Computed values

Calculations on Ba2GaGe2 (#63) with DFT-r2SCAN yield a unit cell volume of 597.8 Å³ and a number of atoms in the cell of 20.

Calculations on MnIr3 (#221) with DFT-HSE06 (remark: doubtful) yield a unit cell volume (4 atoms) of 56.31 Å³.

Calculations on Mn2Th4P3N4 (#139) with DFT-r2SCAN yield a conventional cell volume of 492.7 Å³ and a number of formula units Z of 2.

With DFT-PBEsol, we obtain for Y4ScAs5 (I4/m) a volume of the conventional unit cell of 459.7 Å³ and a number of formula units Z of 2.

With DFT-r2SCAN, we obtain for Hf3Si5 (#63) a unit-cell volume (Z = 12) of 1571 Å³.

With DFT-r2SCAN, we obtain for Pt3NiAl4 (#146) a conventional cell volume (hexagonal axes) of 335.2 Å³, a number of formula units Z of 3 and a volume per atom of 13.97 Å³.

Calculations on PaIr2 (#227) with DFT-r2SCAN yield a conventional cell volume of 428.2 Å³, a number of formula units Z of 8 and a volume per atom of 17.84 Å³.

With MACE-MPA-0 (machine-learned potential), we obtain for Sn2HfZrO6 (P4/mmm) a unit-cell volume of 144.6 Å³ and a number of atoms in the cell of 10.

Calculations on Sc2Ru6B (#225) with PET-MAD-S 1.6 (machine-learned potential) yield a unit cell volume of 511.9 Å³, a number of formula units Z of 4 and a volume per atom of 14.22 Å³.

With r2SCAN+SOC, we obtain for NbZr3Ti2N6 (#164) a unit cell volume (12 atoms) of 131.8 Å³.

With DFT-PBEsol, we obtain for Y4ZrN5 (I4/m) a unit cell volume (20 atoms) of 273.2 Å³.

With DFT-PBE, we obtain for ScAlO3 (#8) a volume of the conventional unit cell of 229.4 Å³ and a number of atoms in the cell of 20.

Calculations on Tl2Cu2SnTe4 (#42) with DFT-HSE06 yield a cell volume of 1056 Å³ and a number of formula units Z of 4.

Calculations on LaScAl2O6 (Imm2) with DFT-PBE yield a volume of the conventional unit cell (20 atoms) of 211.3 Å³.

With DFT-r2SCAN, we obtain for MgMn3Fe3P4 (#187) a conventional cell volume of 139.9 Å³ and a number of atoms in the cell of 11.

Calculations on In2PbBr6 (R3) with DFT (LDA) yield a volume of the conventional unit cell (hexagonal axes, 27 atoms) of 891.7 Å³.

Calculations on AgCuHgSiS4 (#82) with r2SCAN+rVV10 yield a unit cell volume (Z = 2) of 326.1 Å³.

Calculations on Cs3AuGe4 (#59) with DFT-r2SCAN yield a conventional cell volume (Z = 2) of 588.6 Å³ and a volume per atom of 36.79 Å³.

With PET-OMAD-S (machine-learned potential), we obtain for TaTi3C2N2 (#139) a cell volume (16 atoms) of 158.4 Å³ and a volume per atom of 9.898 Å³.

Calculations on In2GaAl2P5 (#8) with GFN1-xTB (tight binding) yield a unit cell volume of 466.0 Å³, a number of formula units Z of 2 and a volume per atom of 23.30 Å³.

Calculations on FeSbSe (P21/c) with DFT-PBEsol yield a cell volume of 209.7 Å³, a number of formula units Z of 4 and a volume per atom of 17.47 Å³.

With TPSS, we obtain for TiPtAl2 (#123) a volume of the conventional unit cell (Z = 1) of 60.99 Å³.

Calculations on Zr4N3 (R-3m) with DFT-r2SCAN yield a unit cell volume (hexagonal axes) of 291.3 Å³ and a number of atoms in the cell of 21.

Calculations on CaNi4Sb12 (#204) with DFT-r2SCAN yield a cell volume V of 795.6 Å³, a number of atoms in the cell of 34 and a volume per atom of 23.40 Å³.

With DFT-r2SCAN, we obtain for MgSc2Cl6 (#43) a unit-cell volume of 1680 Å³ and a number of formula units Z of 8.

With MACE-MPA-0 (machine-learned potential), we obtain for UAsS (#139) a volume of the unit cell (Z = 4) of 242.6 Å³.

With optPBE-vdW, we obtain for MgPtCuSn (#216) a volume of the conventional unit cell of 273.8 Å³, a number of atoms in the cell of 16 and a volume per atom of 17.11 Å³.

With r2SCAN+rVV10, we obtain for tetradymite (Bi2Te2S) (R-3m) a conventional cell volume (hexagonal axes) of 478.9 Å³ and a number of formula units Z of 3.

With r2SCAN+rVV10, we obtain for V11Ir (#71) a unit cell volume (24 atoms) of 315.1 Å³.

Calculations on Fe3O2F4 (#31) with DFT-PBE (remark: not the ground state) yield a unit cell volume (Z = 2) of 214.9 Å³.

Calculations on AlB2-type ZrB2 (P6/mmm) with MACE-MPA-0 (machine-learned potential) yield a volume of the unit cell of 31.33 Å³ and a number of atoms in the cell of 3.

Calculations on In8Te3Se3S2 (P3m1) with PET-OMat-S+D3(BJ) (machine-learned potential) yield a volume of the unit cell of 492.8 Å³ and a number of formula units Z of 1.